When Al3As6Ga4P in R3m is calculated with PBE+D4, the volume of the conventional unit cell (hexagonal axes) is 945.1 Å³ and the number of atoms in the cell is 42. We ran EAM (force field) on Mo6Ti in Fmmm and found that its unit cell volume is 444.0 Å³ and its number of atoms in the cell is 28.